La$_2$Zn$_5$Ga$_3$ intermetallic (P-4m2, tetragonal)
functional: DFT (LDA)
volume of the unit cell (Z = 1): 184.7 Å³